First-principles data

We ran r2SCAN+rVV10 on Ag3IrBr2Cl6 [C2/m, No. 12] and found that its net spin moment (with spin-orbit coupling) is 0.00 μB per formula unit.
We ran DFT (r2SCAN) on TlAg3F7 [Cm] and found that its net spin moment (with spin-orbit coupling) is 0.96 μB per formula unit.
We ran DFT (r2SCAN) on Cs2CdU3O12 [R-3m] and found that its net spin moment (with spin-orbit coupling) is 0.00 μB per formula unit.
We ran DFT (r2SCAN) on SrHg4F12 [Im-3, No. 204] and found that its net spin moment (with spin-orbit coupling) is 0.83 μB per formula unit.
When In2HfF11 [Ibam, No. 72] is calculated with DFT (r2SCAN), the net spin moment (with spin-orbit coupling) is 1.00 μB per formula unit.
When La5RhSb2 [Pnma, No. 62] is calculated with r2SCAN+rVV10, the net spin moment (with spin-orbit coupling) is 0.18 μB per formula unit.
We ran r2SCAN+rVV10 on Ba8IrAg2 [C2/m, No. 12] and found that its net spin moment (with spin-orbit coupling) is 0.93 μB per formula unit.
When Ti2W [P21/m, No. 11] is calculated with DFT (r2SCAN), the net spin moment (with spin-orbit coupling) is 0.50 μB per formula unit.
When Ti3NiIr2Zn2Al [Amm2, No. 38] is calculated with DFT (r2SCAN), the net spin moment (with spin-orbit coupling) is 0.08 μB per formula unit.
We ran r2SCAN+U on Rb2KU2O7 [Cmcm, No. 63] and found that its net spin moment (with spin-orbit coupling) is 0.94 μB per formula unit.
We ran DFT (r2SCAN) on Sr5Sn3F [I4/mcm, No. 140] and found that its net spin moment (with spin-orbit coupling) is 0.80 μB per formula unit.
We ran r2SCAN+U on Cs4RbPu3O12 [I4/mmm] and found that its net spin moment (with spin-orbit coupling) is 2.89 μB per formula unit.
We ran DFT (r2SCAN) on Sc4CuC2Sb [P-6m2, No. 187] and found that its net spin moment (with spin-orbit coupling) is 0.87 μB per formula unit.
When Ta7Se12 [C2/m, No. 12] is calculated with r2SCAN+rVV10, the net spin moment (with spin-orbit coupling) is 0.45 μB per formula unit.
When Nb6PtAl [Pm-3] is calculated with DFT (r2SCAN), the net spin moment (with spin-orbit coupling) is 0.00 μB per formula unit.
When U6Ni [I4/mcm, No. 140] is calculated with DFT (r2SCAN), the net spin moment (with spin-orbit coupling) is 1.52 μB per formula unit.
When La5Rh2Sn [I4/mcm, No. 140] is calculated with DFT (r2SCAN), the net spin moment (with spin-orbit coupling) is 0.72 μB per formula unit.
We ran DFT (r2SCAN) on Zr3Au2 [P4/mmm, No. 123] and found that its net spin moment (with spin-orbit coupling) is 0.34 μB per formula unit.
We ran DFT (r2SCAN) on Ba8Au2S [C2/m, No. 12] and found that its net spin moment (with spin-orbit coupling) is 1.92 μB per formula unit.
We ran DFT (r2SCAN) on Rb2YTe3O12 [R-3m, No. 166] and found that its net spin moment (with spin-orbit coupling) is 1.00 μB per formula unit.
When NaTi2I6 [C2] is calculated with r2SCAN+U+rVV10, the net spin moment (with spin-orbit coupling) is 3.01 μB per formula unit.
We ran DFT (r2SCAN) on Ca6TaO8 [Fm-3m, No. 225] and found that its net spin moment (with spin-orbit coupling) is 0.46 μB per formula unit.
When K2CuU3S8 [R3m, No. 160] is calculated with r2SCAN+rVV10, the net spin moment (with spin-orbit coupling) is 4.68 μB per formula unit.
When Sr2ZnTaO6 [P21/c, No. 14] is calculated with DFT (r2SCAN), the net spin moment (with spin-orbit coupling) is 0.98 μB per formula unit.
When La9Sn3C2 [P-3m1, No. 164] is calculated with DFT (r2SCAN), the net spin moment (with spin-orbit coupling) is 1.76 μB per formula unit.
When Ti10Sn3Sb3 [P-62m, No. 189] is calculated with DFT (r2SCAN), the net spin moment (with spin-orbit coupling) is 2.37 μB per formula unit.
We ran r2SCAN+U on K4TlPu3O12 [I4/m, No. 87] and found that its net spin moment (with spin-orbit coupling) is 4.69 μB per formula unit.
We ran DFT (r2SCAN) on WTeS [F-43m, No. 216] and found that its net spin moment (with spin-orbit coupling) is 0.00 μB per formula unit.
When Ba6IrPd2Au [R3, No. 146] is calculated with DFT (r2SCAN), the net spin moment (with spin-orbit coupling) is 0.53 μB per formula unit.
When Cs4NaHg3F12 [Im-3m, No. 229] is calculated with DFT (r2SCAN), the net spin moment (with spin-orbit coupling) is 0.93 μB per formula unit.
We ran DFT (r2SCAN) on Ti5B2Sb [I4/mcm, No. 140] and found that its net spin moment (with spin-orbit coupling) is 2.54 μB per formula unit.
When Ti10Sn3Bi3 [P-62m, No. 189] is calculated with DFT (r2SCAN), the net spin moment (with spin-orbit coupling) is 2.71 μB per formula unit.